V6GeSn (space group Pm-3), at 6 GPa by PBEsol+DMFT => electronic specific heat coefficient C_el/T 48.480 mJ/(mol K²)
TaNbAsBi (space group Pmm2) by PBEsol+DMFT => electronic specific heat coefficient C_el/T 0.296 mJ/(mol K²)
Ce2PaS6 (space group #71) by r2SCAN meta-GGA => ΔE_hull 0.0 meV atom⁻¹, cohesive energy of the solid 5.64 eV atom⁻¹, density of states at the Fermi energy 0.65 per eV per atom, bare electronic specific heat coefficient γ 13.86 mJ/(mol K²), mass density 5.50 g/cm3, E_form (SOC) -2.083 eV atom⁻¹
Gd2MoO6 (space group #142) by r2SCAN meta-GGA => vibrational entropy at 50 K 18.0 J/(mol K), vibrational entropy at 100 K 57.6 J/(mol K), vibrational entropy at 200 K 135.9 J/(mol K), vibrational entropy at 298 K 198.9 J/(mol K), vibrational entropy at 600 K 333.9 J/(mol K), vibrational entropy at 1000 K 442.8 J/(mol K)
NbCo9Al2 (space group #123) by r2SCAN meta-GGA => ΔE_hull 89 meV atom⁻¹, cohesive energy of the solid 4.83 eV atom⁻¹, density of states at the Fermi energy 0.61 per eV per atom, bare electronic specific heat coefficient γ 17.2 mJ/(mol K²), mass density 7.95 g/cm3
huntite-type neodymium aluminum borate (NdAl3(BO3)4) by r2SCAN meta-GGA => vibrational entropy at 50 K 10 J/(mol K), vibrational entropy at 100 K 42 J/(mol K), vibrational entropy at 200 K 138 J/(mol K), vibrational entropy at 298 K 238 J/(mol K), vibrational entropy at 600 K 488 J/(mol K), vibrational entropy at 1000 K 714 J/(mol K)
TiNbB4 (space group Immm) by r2SCAN meta-GGA => ΔE_hull 0.0 meV atom⁻¹, cohesive energy of the solid 6.93 eV atom⁻¹, density of states at the Fermi energy 0.24 per eV per atom, bare electronic specific heat coefficient γ 3.36 mJ/(mol K²), mass density 5.73 g/cm3
Sc5Mg2Rh2Pt (space group #127) by r2SCAN meta-GGA => ΔE_hull 69 meV atom⁻¹, cohesive energy of the solid 4.70 eV atom⁻¹, density of states at the Fermi energy 0.88 per eV per atom, bare electronic specific heat coefficient γ 20.6 mJ/(mol K²), mass density 5.49 g/cm3, E_form (SOC) -0.679 eV atom⁻¹
perovskite erbium orthoferrite (ErFeO3) by r2SCAN+U => isochoric heat capacity C_V at T = 50 K 15.5 J/(mol K), isochoric heat capacity C_V at T = 100 K 39.5 J/(mol K), isochoric heat capacity C_V at T = 200 K 78.5 J/(mol K), isochoric heat capacity C_V at T = 298 K 98.5 J/(mol K), isochoric heat capacity C_V at T = 600 K 117.0 J/(mol K), isochoric heat capacity C_V at T = 1000 K 122.0 J/(mol K)
SrAgF4 (space group #12) by r2SCAN meta-GGA => vibrational entropy at 50 K 18.0 J/(mol K), vibrational entropy at 100 K 55.2 J/(mol K), vibrational entropy at 200 K 123.6 J/(mol K), vibrational entropy at 298 K 174.6 J/(mol K), vibrational entropy at 600 K 273.0 J/(mol K), vibrational entropy at 1000 K 348.0 J/(mol K)
HfPdGe (space group #36) by PBEsol+DMFT => electronic specific heat coefficient C_el/T 2.169 mJ/(mol K²)
KTlO (space group #12) by r2SCAN+rVV10 => vibrational entropy at 50 K 18.3 J/(mol K), vibrational entropy at 100 K 44.7 J/(mol K), vibrational entropy at 200 K 84.0 J/(mol K), vibrational entropy at 298 K 111.0 J/(mol K), vibrational entropy at 600 K 161.1 J/(mol K), vibrational entropy at 1000 K 198.9 J/(mol K)